Simulation summary

[r2SCAN meta-GGA] trigonal Fe1 O6 Ru1 Sr1 (space group No. 149): conventional cell volume = 117.9 Å³, number of formula units Z = 1, volume per atom = 13.11 Å³
[r2SCAN meta-GGA] Mg8Ag4Cd (space group I4/mmm): conventional cell volume (Z = 2) = 527.5 Å³
[BEEF-vdW] cubic Ni1 Se1 Te1 (space group No. 198): conventional cell volume = 243.3 Å³, number of atoms in the cell = 12
[vdW-DF-cx] orthorhombic O3 Pb1 Zn2 (space group No. 71): conventional cell volume (12 atoms) = 152.0 Å³
[PET-OMat-S (machine-learned potential)] orthorhombic In1 Lu1 N4 Sc2 (space group No. 47): conventional cell volume (8 atoms) = 99.24 Å³, volume per atom = 12.40 Å³
[DFT (PBEsol)] BaZn2 (space group Imma): conventional cell volume = 292.8 Å³, number of formula units Z = 4
[r2SCAN meta-GGA] orthorhombic B2 Ir1 La1 Os1 (space group No. 43): conventional cell volume = 614.8 Å³, number of atoms in the cell = 40
[r2SCAN+rVV10] HfRe2N6 (space group I41/amd): conventional cell volume (36 atoms) = 962.3 Å³, volume per atom = 26.73 Å³